According to r2SCAN, InTl$_{4}$Y$_{5}$ (P4/mmm, No. 123) has a magnetic moment of 0.08 μB per formula unit.
According to r2SCAN, antiperovskite SnLa$_{3}$C has a total spin moment per formula unit of 0.00 μB.
According to HSE06, SnDyO (P4/nmm, No. 129) (remark: not the ground state) has a net magnetic moment of 5.03 μB per formula unit.
According to r2SCAN+SOC, V2Pt6B (Fm-3m) (remark: another spin order may be lower) has a total magnetic moment of 5.01 μB per formula unit.
According to r2SCAN, Cr2P2O7 (P21/c) (remark: another spin order may be lower) has a total magnetic moment of 8.00 μB per formula unit.
At the r2SCAN level, Yb$_{4}$Ge$_{2}$O (I4/mmm, No. 139) (remark: the magnetic order is undecided) shows a magnetic moment of 0.29 μB/formula unit.
According to r2SCAN, Mg$_{22}$Y$_{6}$Li (Fm$\bar{3}$m, No. 225) has a net moment m per formula unit of 0.00 Bohr magnetons.
According to B3LYP, O3-CrKS$_{2}$ has a magnetic moment of 3.0 μB/formula unit.
At the r2SCAN level, Pt$_{2}$WTa (P4/mmm, No. 123) shows a magnetic moment of 0.00 μB per formula unit.
According to r2SCAN+rVV10, LiCd2GaS4 (I-42m) has a magnetic moment of 0.00 μB/formula unit.
According to PBEsol, Al$_{2}$Co$_{6}$BC (R$\bar{3}$m, No. 166) (remark: another spin order may be lower) has a magnetic moment per formula unit of 0.91 μB.
At the HSE06 level, Ruddlesden–Popper Nb$_{2}$SrLi$_{2}$O$_{7}$ (Cmcm, No. 63) shows a magnetic moment of 0.00 μB per formula unit.
According to PBEsol, ZnMn$_{3}$ (R$\bar{3}$m, No. 166) (remark: another spin order may be lower) has a magnetic moment of 0.8 μB/formula unit.
According to r2SCAN, Hf$_{6}$BiCeSi$_{8}$O$_{32}$ (I$\bar{4}$, No. 82) (remark: the magnetic order is undecided) has a magnetic moment of 0.56 μB per formula unit.
According to r2SCAN, NaAgO2 (C2/m) has a magnetic moment of 0.00 μB per formula unit.
According to r2SCAN, Ta3C2S2 (P3m1) has a magnetic moment of 0.00 μB per formula unit.
At the r2SCAN level, Cd$_{3}$La$_{2}$As$_{4}$ (P3m1, No. 156) shows a net moment m per formula unit of 0.00 Bohr magnetons.
According to r2SCAN, Sn$_{3}$Hf$_{2}$O$_{10}$ (C2/m, No. 12) has a net moment per formula unit of 0.00 μB.
At the r2SCAN level, CoLi$_{4}$O$_{4}$ (Cmcm, No. 63) shows a total spin moment per formula unit of 0.00 μB.
At the r2SCAN level, V3Zn (Pm-3n) shows a net magnetic moment of 0.00 μB per formula unit.
According to r2SCAN, Mn3Si (I4mm) has a net moment m per formula unit of 0.00 Bohr magnetons.
According to r2SCAN, BiRuSr$_{2}$O$_{6}$ (P4/mmm, No. 123) (remark: another spin order may be lower) has a net magnetic moment of 2.63 μB per formula unit.
According to r2SCAN+D4, Pt$_{2}$S$_{3}$ (R$\bar{3}$m, No. 166) has a magnetic moment per formula unit of 0.00 μB.
At the PBE+U level, Ir$_{5}$Y$_{6}$Eu$_{2}$C$_{12}$ (C2/m, No. 12) (remark: another spin order may be lower) shows a net moment m per formula unit of 14.0 Bohr magnetons.